{"formula": "Ba2B6O9(OH)4", "sg": "P21", "xc": "r²SCAN", "gap slope with pressure [meV/GPa]": 98.9, "computed gap slope with log volume [eV]": -6.41, "computed least direct gap slope with log volume [eV]": -6.41, "hydrostatic bulk modulus [GPa]": 64.8}
{"formula": "orthorhombic WYC2", "sg": "No. 62", "xc": "r²SCAN", "states at Fermi level with spin-orbit coupling [per eV per atom]": 0.29, "cohesive energy with spin-orbit coupling [eV/atom]": 7.10}
{"formula": "trigonal N2H8TiF6", "sg": "No. 164", "xc": "r²SCAN+rVV10", "distance to the next valence band [eV]": 0.00}
{"formula": "Ca2Ni3Al9", "sg": "Cmcm", "xc": "r²SCAN", "states at the Fermi level [per eV per atom]": 0.18}